First-principles data

## C1 Pu1 Ru3 in Pm3̄m, No. 221
PET-OMat-S (machine-learned potential) results
cell volume: 71.80 Å³
number of formula units Z: 1

## MoCr2C in Cmcm
r2SCAN results
cell volume (Z = 4): 167.5 Å³
volume per atom: 10.47 Å³

## Br1 C1 Gd1 in C2/m, No. 12
r2SCAN+rVV10 results
cell volume: 265.1 Å³
number of formula units Z: 4

## Br2 I2 Mn1 Pb1 in C2/m, No. 12
r2SCAN+rVV10 results
cell volume (12 atoms): 412.8 Å³

## Co4 Pt1 in I4/m, No. 87
r2SCAN results
cell volume: 118.8 Å³
number of formula units Z: 2

## Cu5 Hg1 in P6̄2m, No. 189
HSE06 results
cell volume (6 atoms): 81.14 Å³
volume per atom: 13.52 Å³

## CoAl (cobalt monoaluminide) in P6/mmm, No. 191
PBEsol results
cell volume: 81.74 Å³
number of formula units Z: 3
volume per atom: 13.62 Å³

## C₈H₆CrO₄ in P1̄, No. 2
rVV10 results
cell volume: 423.0 Å³
number of formula units Z: 2
volume per atom: 11.13 Å³